SrPt4ZnSb in #148
functional: DFT-r2SCAN
elastic constant (C15): -0.4 GPa

Ba3CuRu2O9 in P21/m
functional: DFT-r2SCAN
elastic constant (C11): 220 GPa
elastic constant (C12): 74.1 GPa
elastic constant (C13): 78.1 GPa
elastic constant (C22): 210 GPa
elastic constant (C23): 56.4 GPa
elastic constant (C33): 155 GPa

Hg2Ge2As3P in C2
functional: r2SCAN+rVV10
elastic constant (C44): 41.8 GPa
elastic constant (C55): 27.7 GPa
elastic constant (C66): 45.9 GPa
elastic constant (C15): -12.7 GPa
elastic constant (C25): 1.5 GPa
elastic constant (C35): 9.7 GPa

BaZr2F10 in C2/c
functional: DFT-r2SCAN
elastic constant (C11): 52.3 GPa
elastic constant (C12): 26.8 GPa
elastic constant (C13): 42.8 GPa
elastic constant (C22): 55.9 GPa
elastic constant (C23): 28.5 GPa
elastic constant (C33): 60.6 GPa

(NH4)2Mn3(P2O7)2·2H2O in #14
functional: r2SCAN+U+rVV10
elastic constant (C46): -7.2 GPa

AgCrSnSe2S2 in #44
functional: DFT-r2SCAN
elastic constant (C11): 103 GPa
elastic constant (C12): 41.9 GPa
elastic constant (C13): 53.5 GPa
elastic constant (C22): 123 GPa
elastic constant (C23): 62.5 GPa
elastic constant (C33): 94.6 GPa

SrZnSi in #194
functional: DFT-r2SCAN
elastic constant (C11): 137 GPa
elastic constant (C12): 19.7 GPa
elastic constant (C13): 28.7 GPa
elastic constant (C33): 78.8 GPa
elastic constant (C44): 38.1 GPa

AgZn2F6 in #12
functional: DFT-r2SCAN
remark: elastically unstable
elastic constant (C44): -4.9 GPa
elastic constant (C55): 43.8 GPa
elastic constant (C66): 9.7 GPa
elastic constant (C15): 16.6 GPa
elastic constant (C25): -7.7 GPa
elastic constant (C35): 7.5 GPa

Sr3YSe4 in Cmmm
functional: r2SCAN+rVV10
elastic constant (C11): 99.7 GPa
elastic constant (C12): 15.8 GPa
elastic constant (C13): 52.5 GPa
elastic constant (C22): 135 GPa
elastic constant (C23): 14.8 GPa
elastic constant (C33): 99.3 GPa

Ba2Ag3In6 in #189
functional: DFT-r2SCAN
elastic constant (C11): 72.7 GPa
elastic constant (C12): 40.6 GPa
elastic constant (C13): 31.2 GPa
elastic constant (C33): 63.2 GPa
elastic constant (C44): 18.3 GPa

Sr2CoTiO6 in #225
functional: r2SCAN+U
elastic constant (C11): 314 GPa
elastic constant (C12): 120 GPa
elastic constant (C44): 126 GPa

ordered CdSnSb0.5As1.5 in #5
functional: r2SCAN+rVV10
elastic constant (C11): 85.1 GPa
elastic constant (C12): 43.6 GPa
elastic constant (C13): 32.9 GPa
elastic constant (C22): 73.3 GPa
elastic constant (C23): 43.9 GPa
elastic constant (C33): 86.2 GPa

Sc4PdAu3 in Pmmm
functional: DFT-r2SCAN
elastic constant (C44): 27.9 GPa
elastic constant (C55): 49.1 GPa
elastic constant (C66): 49.6 GPa

Ba2RhPtN in #123
functional: r2SCAN+rVV10
elastic constant (C11): 116 GPa
elastic constant (C12): 37.8 GPa
elastic constant (C13): 28.0 GPa
elastic constant (C33): 299 GPa
elastic constant (C44): 15.5 GPa
elastic constant (C66): 27.4 GPa

D022 VAl3
functional: DFT-r2SCAN
elastic constant (C11): 245 GPa
elastic constant (C12): 102 GPa
elastic constant (C13): 52.5 GPa
elastic constant (C33): 286 GPa
elastic constant (C44): 116 GPa
elastic constant (C66): 149 GPa

PdC10N2H10I2 in #12
functional: r2SCAN+rVV10
elastic constant (C11): 11.9 GPa
elastic constant (C12): 4.0 GPa
elastic constant (C13): 8.8 GPa
elastic constant (C22): 39.2 GPa
elastic constant (C23): 6.3 GPa
elastic constant (C33): 14.0 GPa

CmO2 in #225
functional: DFT-r2SCAN
elastic constant (C11): 293 GPa
elastic constant (C12): 103 GPa
elastic constant (C44): 33.0 GPa

MnCrGeF6 in #9
functional: r2SCAN+U
elastic constant (C44): 10.2 GPa
elastic constant (C55): 10.2 GPa
elastic constant (C66): 12.4 GPa
elastic constant (C15): -2.5 GPa
elastic constant (C25): 3.9 GPa
elastic constant (C35): -0.3 GPa

V7Sb3O24 in #1
functional: r2SCAN+U
elastic constant (C44): 28.1 GPa
elastic constant (C55): 31.2 GPa
elastic constant (C66): 39.4 GPa
elastic constant (C14): 1.0 GPa
elastic constant (C15): 0.0 GPa
elastic constant (C16): 0.7 GPa

Ca3LaIn2 in Pmc21
functional: DFT-r2SCAN
elastic constant (C44): 10.4 GPa
elastic constant (C55): 26.5 GPa
elastic constant (C66): 22.4 GPa

CoNb3(PO4)6 in #1
functional: r2SCAN+U
elastic constant (C11): 132 GPa
elastic constant (C12): 34.2 GPa
elastic constant (C13): 52.3 GPa
elastic constant (C22): 140 GPa
elastic constant (C23): 51.6 GPa
elastic constant (C33): 69.0 GPa

C22H26Br2N2O2 in P-1
functional: r2SCAN+rVV10
elastic constant (C44): 8.7 GPa
elastic constant (C55): 4.4 GPa
elastic constant (C66): 8.7 GPa
elastic constant (C14): 0.7 GPa
elastic constant (C15): -0.7 GPa
elastic constant (C16): -5.3 GPa

Nb5Si3 in #140
functional: DFT-r2SCAN
elastic constant (C11): 401 GPa
elastic constant (C12): 102 GPa
elastic constant (C13): 122 GPa
elastic constant (C33): 352 GPa
elastic constant (C44): 139 GPa
elastic constant (C66): 126 GPa

Nb2W4Mo3 in #164
functional: DFT-r2SCAN
elastic constant (C11): 424 GPa
elastic constant (C12): 185 GPa
elastic constant (C13): 201 GPa
elastic constant (C33): 408 GPa
elastic constant (C44): 137 GPa
elastic constant (C14): -24.0 GPa

Cs2HfF6 in #164
functional: DFT-r2SCAN
elastic constant (C11): 44.5 GPa
elastic constant (C12): 19.6 GPa
elastic constant (C13): 16.9 GPa
elastic constant (C33): 32.6 GPa
elastic constant (C44): 14.1 GPa
elastic constant (C14): -3.0 GPa

Nb3WMo in #12
functional: DFT-r2SCAN
elastic constant (C46): -32.4 GPa

Sr2BiF2 in #139
functional: DFT-r2SCAN
elastic constant (C11): 70.6 GPa
elastic constant (C12): 37.7 GPa
elastic constant (C13): 29.6 GPa
elastic constant (C33): 82.9 GPa
elastic constant (C44): 26.7 GPa
elastic constant (C66): 21.4 GPa

Sc3GaAl in #63
functional: DFT-r2SCAN
elastic constant (C11): 152 GPa
elastic constant (C12): 68.2 GPa
elastic constant (C13): 6.8 GPa
elastic constant (C22): 86.4 GPa
elastic constant (C23): 68.6 GPa
elastic constant (C33): 152 GPa

Pt11Al5 in #10
functional: DFT-r2SCAN
elastic constant (C44): 112 GPa
elastic constant (C55): 65.4 GPa
elastic constant (C66): 119 GPa
elastic constant (C15): -0.5 GPa
elastic constant (C25): -6.0 GPa
elastic constant (C35): -2.6 GPa

Tutton salt Rb2Cu(SO4)2·6H2O
functional: DFT-r2SCAN
elastic constant (C44): 9.8 GPa
elastic constant (C55): 16.5 GPa
elastic constant (C66): 6.9 GPa
elastic constant (C15): -7.2 GPa
elastic constant (C25): 1.2 GPa
elastic constant (C35): -3.3 GPa

mullite-type Bi2Al4O9
functional: DFT-r2SCAN
elastic constant (C11): 191 GPa
elastic constant (C12): 90.0 GPa
elastic constant (C13): 60.9 GPa
elastic constant (C22): 212 GPa
elastic constant (C23): 71.0 GPa
elastic constant (C33): 260 GPa

C3H4BN2Cl3 in #2
functional: r2SCAN+rVV10
elastic constant (C11): 24.7 GPa
elastic constant (C12): 13.5 GPa
elastic constant (C13): 7.4 GPa
elastic constant (C22): 38.2 GPa
elastic constant (C23): 3.3 GPa
elastic constant (C33): 22.3 GPa